When NpAs [Fm-3m] is calculated with GGA-PBEsol, the volume of the unit cell (8 atoms) is 187.0 Å³. We ran Stillinger-Weber (force field) on Zn5S4Se [I-4m2] and found that its volume of the conventional unit cell (20 atoms) is 408.8 Å³ and its volume per atom is 20.44 Å³.